Calculated properties

Calculations on Ge$_2$MoSi$_2$W (space group Cm) with DFT (PBEsol) yield a conventional cell volume of 339.0 Å³ and a number of formula units Z of 4.

With r2SCAN+rVV10, we obtain for Cl$_6$FeW (space group Cc) a conventional cell volume of 715.8 Å³ and a number of atoms in the cell of 32.

With DFT (PBE), we obtain for BiMn$_2$Sb (space group Amm2) a conventional cell volume (8 atoms) of 163.8 Å³.

With DFT (PBEsol), we obtain for AgNCO (space group R3m) a conventional cell volume (hexagonal axes, 12 atoms) of 174.9 Å³.

Calculations on As$_5$B$_3$GaIn (space group Cm) with r2SCAN meta-GGA yield a conventional cell volume of 356.2 Å³, a number of formula units Z of 2 and a volume per atom of 17.81 Å³.

Calculations on Y31TiAg32 (space group Im-3m) with DFT-LDA yield a conventional cell volume (128 atoms) of 2812 Å³ and a volume per atom of 21.97 Å³.

Calculations on V6AgNi (space group Pm-3) with HSE12 yield a conventional cell volume (Z = 1) of 105.0 Å³.

With PET-OMAD-S+D3(BJ) (machine-learned potential), we obtain for double perovskite Ba$_2$CdO$_6$W (space group Fm$\bar{3}$m) a conventional cell volume (40 atoms) of 566.9 Å³ and a volume per atom of 14.17 Å³.

Calculations on SiTaZr (space group Fmmm) with r2SCAN meta-GGA yield a conventional cell volume (Z = 8) of 417.4 Å³ and a volume per atom of 17.39 Å³.

With DFT (PBE), we obtain for BaS$_3$Ti (space group P4mm) a conventional cell volume (5 atoms) of 114.4 Å³.

Calculations on AsInK (space group C2/m) with r2SCAN+rVV10 yield a conventional cell volume of 366.1 Å³, a number of atoms in the cell of 12 and a volume per atom of 30.51 Å³.

With DFT (PBE), we obtain for YScO3 (space group Pm-3m) a conventional cell volume (Z = 1) of 64.87 Å³.

With DFT (PBEsol), we obtain for CaO$_6$PbTi$_2$ (space group Pmm2) a conventional cell volume of 126.3 Å³ and a number of atoms in the cell of 10.

With HSEsol, we obtain for ε-NiIn (space group P6/mmm) a conventional cell volume (6 atoms) of 98.84 Å³.

Calculations on La2ZnTiO6 (space group R-3) with DFT (PBEsol) yield a conventional cell volume (hexagonal axes, Z = 3) of 363.0 Å³ and a volume per atom of 12.10 Å³.

With r2SCAN meta-GGA, we obtain for Ag$_3$Au$_2$CdPd$_6$ (space group I4mm) a conventional cell volume of 388.9 Å³ and a number of atoms in the cell of 24.